r2SCAN+rVV10 run on NaScAt4 (space group #10) finished: formation enthalpy = -1.2 eV atom⁻¹
PBEsol run on SrIrRhSe6 (space group #149) finished: formation enthalpy = -0.5 eV atom⁻¹
PBEsol+D3 run on SOCl2 (space group #11) (remark: doubtful: it relaxed to a cell whose proportions differ from the given one's by over 8%) finished: formation enthalpy = -0.7 eV atom⁻¹
r²SCAN run on CaB2C6 (space group #42) finished: formation enthalpy = -0.2 eV atom⁻¹
r²SCAN run on Zr2Mn5B4 (space group #69) finished: formation enthalpy = -0.4 eV atom⁻¹
r2SCAN+rVV10 run on SrPdSb3 (space group #57) finished: formation enthalpy = -0.6 eV atom⁻¹
AM05 run on LaPdAs (space group #216) finished: formation enthalpy = -1.0 eV atom⁻¹
r²SCAN run on Ni3Ti-type TiPt3 finished: formation enthalpy = -0.9 eV atom⁻¹
PBEsol run on Au7Pt (space group #225) finished: formation enthalpy = 0.0 eV atom⁻¹
r²SCAN run on La8CoNiPt2 (space group #10) finished: formation enthalpy = -0.4 eV atom⁻¹
r2SCAN+rVV10 run on Cu2AlGeTe4 (space group #121) finished: formation enthalpy = -0.2 eV atom⁻¹
r2SCAN+rVV10 run on ordered CoTe1.5Se0.5 (space group #12) finished: formation enthalpy = -0.2 eV atom⁻¹
OFR2 run on ZrAu2Zn (space group #123) finished: formation enthalpy = -0.4 eV atom⁻¹
r2SCAN+rVV10 run on CsIr4Ge3 (space group P4/mmm) finished: formation enthalpy = -0.2 eV atom⁻¹
vdW-DF-C09 run on CrMn2Pt (space group #225) (remark: doubtful: it includes the strain energy of another functional's geometry) finished: formation enthalpy = 0.1 eV atom⁻¹
r2SCAN+D4 run on Mg2FeRu(P2O7)2 (space group P-1) finished: formation enthalpy = -2.3 eV atom⁻¹
BEEF-vdW run on Na2O2 (space group #189) finished: formation enthalpy = -1.1 eV atom⁻¹ [observed: formation enthalpy = -504.6 kJ/mol (298 K)]
r²SCAN run on ScRu2SiC (space group #63) finished: formation enthalpy = -0.6 eV atom⁻¹
r²SCAN run on Zr6C4Sb (space group Cmcm) finished: formation enthalpy = -0.9 eV atom⁻¹
r2SCAN+rVV10 run on C5H14AsF3O2P2 (space group #2) finished: formation enthalpy = -0.7 eV atom⁻¹
r²SCAN run on Pr2ZrS5 (space group Pnma) finished: formation enthalpy = -2.2 eV atom⁻¹
r²SCAN run on Hf3Ge (space group Pm-3m) finished: formation enthalpy = -0.3 eV atom⁻¹
r²SCAN run on La2NiIr (space group Amm2) finished: formation enthalpy = -0.5 eV atom⁻¹
mBEEF run on SnSi7C2 (space group Cm) (remark: doubtful: it includes the strain energy of another functional's geometry) finished: formation enthalpy = 0.3 eV atom⁻¹